First-principles data

Task: estimate the GGA-PBE result for Ta3C2 [R-3m, rhombohedral].
Answer: unit cell volume (hexagonal axes) 386.4 Å³ and number of formula units Z 6

Q: What does MACE-MPA-0 (machine-learned potential) give for CoPt2Ni9 [P4/mmm, tetragonal]?
A: The unit cell volume is 141.8 Å³ and the number of formula units Z is 1.

Q: What does r²SCAN give for LiCoS4 [P21/c, monoclinic]?
A: The unit cell volume is 189.5 Å³ and the number of formula units Z is 2.

Task: estimate the r²SCAN result for Hf5Fe4Ru [P4/mmm, tetragonal].
Answer: unit cell volume 157.4 Å³ and number of formula units Z 1

Q: What does r²SCAN give for Al3InSb2Bi2 [Fmm2]?
A: The unit cell volume is 1028 Å³, the number of formula units Z is 4 and the volume per atom is 32.14 Å³.

Task: estimate the PET-MAD-S 1.6 (machine-learned potential) result for In2FBr [P4/mmm, tetragonal].
Answer: unit cell volume 119.4 Å³ and number of atoms in the cell 4

Q: What does MACE-MPA-0 (machine-learned potential) give for vacancy-ordered double perovskite Cs2WCl6 [Fm-3m]?
A: The unit cell volume is 1217 Å³ and the number of atoms in the cell is 36.

Task: estimate the r2SCAN+rVV10 result for LiTl3Br6 [Fm-3m, cubic].
Answer: unit cell volume (Z = 4) 1216 Å³ and volume per atom 30.40 Å³

Task: estimate the GGA-PBEsol result for LuTlSe2 [R-3m, rhombohedral].
Answer: unit cell volume (hexagonal axes) 321.9 Å³, number of formula units Z 3 and volume per atom 26.83 Å³

Task: estimate the PET-OMat-S (machine-learned potential) result for gallium (Ga) [Fm-3m, cubic].
Answer: unit cell volume (4 atoms) 75.47 Å³

Task: estimate the r²SCAN result for HfMn6Sn4As2 [P6/mmm, hexagonal].
Answer: unit cell volume (13 atoms) 238.3 Å³

Task: estimate the HSEsol result for Sc4CSb2 [I4/mmm, tetragonal].
Answer: unit cell volume (Z = 2) 283.6 Å³ and volume per atom 20.26 Å³

Task: estimate the GGA-PBE result for ZrSnO4 [Cmmm, orthorhombic].
Answer: unit cell volume 153.3 Å³ and number of formula units Z 2

Q: What does HSE give for ZrCd6 [Fm-3m, cubic]?
A: The unit cell volume is 683.5 Å³ and the number of atoms in the cell is 28.

Task: estimate the HSE12s result for NiAl4 [I4/m].
Answer: unit cell volume (Z = 2) 144.2 Å³ and volume per atom 14.42 Å³

Q: What does r²SCAN give for HgCd2AuO4 [C2/m, monoclinic]?
A: The unit cell volume (16 atoms) is 254.2 Å³.

Q: What does GGA-PBE give for NiRu3Si8 [Pm-3m]?
A: The unit cell volume is 177.4 Å³, the number of atoms in the cell is 12 and the volume per atom is 14.78 Å³.

Task: estimate the r²SCAN result for La2Mg4PtAu [Amm2, orthorhombic].
Answer: unit cell volume 385.4 Å³, number of formula units Z 2 and volume per atom 24.09 Å³

Task: estimate the GGA-PBEsol result for YPt3Ga4 [P4/mmm].
Answer: unit cell volume (Z = 1) 143.2 Å³

Task: estimate the r2SCAN+U result for CaMn4O8 [P-1, triclinic].
Answer: unit cell volume 164.7 Å³, number of formula units Z 1 and volume per atom 12.67 Å³

Task: estimate the r2SCAN+U result for MnClF [Pmn21, orthorhombic].
Answer: unit cell volume 101.9 Å³ and number of formula units Z 2

Q: What does PET-MAD-S 1.6 (machine-learned potential) give for CuNiAl12 [R-3, rhombohedral]?
A: The unit cell volume (hexagonal axes, 42 atoms) is 623.7 Å³ and the volume per atom is 14.85 Å³.

Task: estimate the r2SCAN+rVV10 result for Zr2TaCu3 [P4/mmm, tetragonal].
Answer: unit cell volume (6 atoms) 97.38 Å³

Task: estimate the r²SCAN result for TiVMo2Pd2 [Imma, orthorhombic].
Answer: unit cell volume (24 atoms) 360.8 Å³ and volume per atom 15.03 Å³